DFT results

We ran r2SCAN+rVV10 with HSE06 band edges on Ag(001) in contact with TeO2(100) and found that its ΦBn is 1.37 eV.
When colquiriite-type LiSrAlF6 is calculated with r2SCANh, the ΔHf is -3.91 eV per atom.
When H in an interstitial position in trigonal YBiAsI3 (#143) is calculated with r2SCAN+rVV10, against HSE06's band edges, the donor energy level below the bottom of the conduction band is 1.19 eV, the acceptor ionisation energy (EA − EV) is 0.17 eV, the ionization energy of the deepest defect level, measured from the nearer band edge is 0.17 eV and the formation energy of interstitial H⁺ with the Fermi level at the valence band maximum is 1.01 eV.
When monoclinic Ga7BN8 (#8) is calculated with r2SCAN meta-GGA (remark: signs depend on the cell's orientation), the e11 is -0.63 C m⁻², the e12 is 0.29 C m⁻², the e13 is 0.33 C m⁻², the e15 is 0.01 C m⁻², the e24 is 0.39 C m⁻² and the e26 is 0.09 C m⁻².
We ran HSE06 hybrid DFT on tetragonal LiZn2GaO4 (#121) and found that its theoretical E_gap is 3.56 eV.
We ran r2SCAN meta-GGA on orthorhombic NaBaAlF6 (#33) and found that its energy separation ΔE to the next valence band is 0.00 eV.
When a disordered solid solution of Ca3Ge0.905Sn0.095O (#221) is calculated with r2SCAN meta-GGA, the atomic volume is 21.0 Å³/atom.
We ran r2SCAN meta-GGA on a (101)-oriented tetragonal Ag2InBS4 surface (#82) (S-terminated, with B, S and In beneath, from the bulk band edges) and found that its surface EA is 4.52 eV.
When Mo5Si3 on GaN(10-10) is calculated with r2SCAN meta-GGA, the energy per unit interface area is 2.16 J/m².
When trigonal B3PAsSb (#156) (at 8 GPa) is calculated with sX-LDA, the theoretical E_gap is 0.64 eV.
We ran r2SCAN meta-GGA on orthorhombic CaYZn10 (#47) and found that its absorptive part of the interband relative permittivity at 0.5 eV is 85, its absorptive part of the interband relative permittivity at 0.75 eV is 34, its absorptive part of the interband relative permittivity at 1 eV is 18, its absorptive part of the interband relative permittivity at 1.25 eV is 14, its absorptive part of the interband relative permittivity at 1.5 eV is 17 and its absorptive part of the interband relative permittivity at 2 eV is 25.
When the (10-14) surface of ZnS (R3m) is calculated with r2SCAN meta-GGA (remark: may be polar), the surface formation energy is 1.04 J/m².